Simulation summary

r2SCAN meta-GGA predicts that SrScSi (P4/nmm) has a net moment of 0.00 μB per formula unit.

GGA-PBE gives YRu2B2C (I4/mmm) a magnetic moment of 0.00 μB per formula unit.

r2SCAN meta-GGA gives ScIn(PO4)2 (I-4m2) a magnetic moment of 0.00 μB per formula unit.

r2SCAN meta-GGA predicts that gasparite-(La) (LaAsO4) has a total magnetic moment per formula unit of 0.00 μB.

r2SCAN meta-GGA predicts that A15 Mo3Ga (Pm-3n) has a magnetic moment per formula unit of 0.00 μB.

r2SCAN+rVV10 predicts that A15 Nb3Bi has a total magnetic moment of 0.00 μB/formula unit.

r2SCAN meta-GGA gives Na2Ca2F7 (P-4m2) a net magnetic moment of 1.00 μB per formula unit.

r2SCAN+U+rVV10 gives KLiMn2O4 (C2/m) a total magnetic moment of 0.00 μB/formula unit.

r2SCAN meta-GGA gives CoAl15Ge16O48 (P312) a total magnetic moment of 0.00 μB/formula unit.

GGA-PBE predicts that Li2MgSn (Fm-3m) has a magnetic moment per formula unit of 0.00 μB.

r2SCAN+rVV10 predicts that PtGa2SiS6 (C2/m) has a net moment per formula unit of 0.00 μB.

r2SCAN meta-GGA gives PrAg2Zn3 (P6/mmm) (remark: 4f moments left out) a total magnetic moment of 0.00 μB per formula unit.

r2SCAN+D4 predicts that GaTe2S4Cl3 (P-1) has a net magnetic moment of 0.00 μB per formula unit.

r2SCAN+U gives BaAl8V4O17 (P63/mmc) a total spin moment of 0.00 μB/formula unit.

r2SCAN meta-GGA predicts that Ti2B2O7 (C2/c) has a magnetic moment of 0.00 μB per formula unit.

r2SCAN meta-GGA predicts that CaNi2Ga3 (Cmcm) has a total magnetic moment of 0.00 μB per formula unit.